First-principles data

## Co2VSe4 in C2/m
r2SCAN results
bulk modulus: 89 GPa

## K2ZrRuO6 in Amm2
PBEsol results
bulk modulus: 59 GPa

## AgGaS2 in P-4m2
PBEsol results
bulk modulus: 72 GPa
experimental value: AgGaS2 (chalcopyrite, I-42d): bulk modulus 60 GPa

## Nb5Zn in P4/mmm
r2SCAN results
bulk modulus: 168 GPa

## BaPdV2O8 in P-3
r2SCAN results
bulk modulus: 44 GPa

## CBrN in R3m, on the lattice of CIN
HSE06+D3 results
bulk modulus: 2 GPa

## CoPtRuO6 in P-31c
r²SCAN+U results
bulk modulus: 145 GPa

## GaInNAs in Pmn21
PBEsol results
bulk modulus: 94 GPa

## K2LiSbSe2S2 in Fmm2
r²SCAN+rVV10 results
bulk modulus: 23 GPa

## HfTa3Ga2 in Fmm2
r2SCAN results
bulk modulus: 183 GPa

## Mo2NiPd11Zn2 in I4/mmm
PET-OMat-S (machine-learned potential) results
bulk modulus: 169 GPa

## Sc2Fe3Co in R-3m
r2SCAN results
bulk modulus: 128 GPa